## EuH4Mg [Cmc2_1]
r2SCAN meta-GGA results
⟨V_Bader⟩(Eu): 19.9 Å³
⟨V_Bader⟩(Mg): 5.7 Å³
⟨V_Bader⟩(H): 11.1 Å³

## CdMg2Se3 [Cc]
r²SCAN+rVV10 results
⟨V_Bader⟩(Mg): 6.8 Å³
⟨V_Bader⟩(Cd): 22.0 Å³
⟨V_Bader⟩(Se): 41.7 Å³

## GaGeMn [I4/mmm]
r2SCAN meta-GGA results
⟨V_Bader⟩(Mn): 11.9 Å³
⟨V_Bader⟩(Ga): 15.9 Å³
⟨V_Bader⟩(Ge): 19.7 Å³

## CaRh2P2 [I4/mmm]
r2SCAN meta-GGA results
⟨V_Bader⟩(Ca): 12.1 Å³
⟨V_Bader⟩(Rh): 16.7 Å³
⟨V_Bader⟩(P): 16.2 Å³

## Pd3Bi4 [C2/m]
r2SCAN meta-GGA results
⟨V_Bader⟩(Pd): 19.4 Å³
⟨V_Bader⟩(Bi): 26.9 Å³

## GdO8TlW2 [C2/c]
r2SCAN meta-GGA results
⟨V_Bader⟩(Tl): 25.5 Å³
⟨V_Bader⟩(Gd): 14.2 Å³
⟨V_Bader⟩(W): 9.2 Å³
⟨V_Bader⟩(O): 13.1 Å³

## Ca2InPt4Sb3 [P-4m2]
r2SCAN meta-GGA results
⟨V_Bader⟩(Ca): 14.9 Å³
⟨V_Bader⟩(Pt): 26.2 Å³
⟨V_Bader⟩(In): 19.4 Å³
⟨V_Bader⟩(Sb): 23.0 Å³

## CsGa2H8Rb [R-3m]
r2SCAN meta-GGA results
⟨V_Bader⟩(Cs): 39.2 Å³
⟨V_Bader⟩(Rb): 30.4 Å³
⟨V_Bader⟩(Ga): 18.1 Å³
⟨V_Bader⟩(H): 13.8 Å³

## AsBaFrSe4 [P2_1/m]
r²SCAN+rVV10 results
⟨V_Bader⟩(Fr): 43.7 Å³
⟨V_Bader⟩(Ba): 27.5 Å³
⟨V_Bader⟩(As): 17.1 Å³
⟨V_Bader⟩(Se): 37.8 Å³

## F6K2NaTl [Fm-3m]
r2SCAN meta-GGA results
⟨V_Bader⟩(K): 21.1 Å³
⟨V_Bader⟩(Na): 7.3 Å³
⟨V_Bader⟩(Tl): 14.4 Å³
⟨V_Bader⟩(F): 16.8 Å³

## BaCuFeF7 [Cc]
r²SCAN+U results
⟨V_Bader⟩(Ba): 23.4 Å³
⟨V_Bader⟩(Cu): 9.0 Å³
⟨V_Bader⟩(Fe): 7.2 Å³
⟨V_Bader⟩(F): 13.2 Å³

## Cr3O8Rb [C2/m]
r²SCAN+U results
⟨V_Bader⟩(Rb): 26.1 Å³
⟨V_Bader⟩(Cr): 7.4 Å³
⟨V_Bader⟩(O): 16.4 Å³